First-principles data

Crystal & Space group & Case & Functional & Remark & Result \\
\hline
rhombohedral AlGa2B2As5 & R3m, no. 160 & - & PBEsol & - & volume per atom 19 Å^3/atom \\
CoAsO4 & I41md & electrons & HSE06 + SOC & - & thermoelectric power at 900 K and a carrier density of 1e+18 cm⁻³ -613 μV/K; thermoelectric power at 900 K and a carrier density of 1e+19 cm⁻³ -418 μV/K; thermoelectric power at 900 K and a carrier density of 1e+20 cm⁻³ -247 μV/K; thermoelectric power at 900 K and a carrier density of 1e+21 cm⁻³ -156 μV/K \\
orthorhombic Y2Ge5 & Pmmn, no. 59 & - & r2SCAN & - & unscreened Drude plasma frequency ħω_p 4.95 eV; minimum Drude plasma frequency over polarization directions 1.65 eV; energy of the lowest plasmon mode 16.31 eV; plasmonic quality factor −ε1/ε2 at 633 nm 0.40; solar absorptance of an opaque sample 37 %; luminous transmittance T_lum for a 10 nm thin film 29 % \\
non-crystalline SiO2-MgO (molar ratio 65:35) & - & - & r2SCAN+rVV10 & a learned potential made the glass & mass density ρm 2.58 g/cm³ \\
SrC2O4·H2O & P-1 & - & r2SCAN & - & average Sr Bader charge 1.70 e; average H Bader charge 0.62 e; average C Bader charge 1.75 e; average O Bader charge -1.29 e \\
trigonal SnGeAsP & P3m1, no. 156 & - & r2SCAN+rVV10 & - & maximum ρλ over the transport axes 915 ×10⁻¹⁶ Ω m² \\
Mg2TcGa3 & R-3m & - & r2SCAN & - & site-projected magnetic moment of Tc 0.21 μB \\
Mo2N(100) on a Ru(10-10) substrate & - & - & r2SCAN+rVV10 & - & work of separation per unit area 4.47 J/m^2; shortest nearest-neighbour distance across the interface 2.09 Å; work function of Mo2N minus that of Ru -0.86 eV \\